Pt2AlO4 [Fd-3m] by MACE-MPA-0 (machine-learned potential) → unit-cell volume (56 atoms) 681.1 Å³
LaWN3 [P21/m] by GGA-PBEsol → unit-cell volume 163.8 Å³, number of formula units Z 2
α-NbO2 by HSE → unit-cell volume (Z = 32) 1116 Å³
AlTa4C2 [Cmcm] by r²SCAN → unit-cell volume 386.1 Å³, number of atoms in the cell 28
Al3PdIr2Zr3 [P-62m] by PET-OMat-S (machine-learned potential) → unit-cell volume 158.9 Å³, number of atoms in the cell 9
CrSr3O5 [I4/mcm] by GGA-PBE → unit-cell volume 546.1 Å³, number of atoms in the cell 36
PdTi2B2 [Cmmm] by HSE → unit-cell volume 112.1 Å³, number of atoms in the cell 10
Zr [P6_3/mmc] by r²SCAN → unit-cell volume 140.8 Å³, number of atoms in the cell 6, volume per atom 23.46 Å³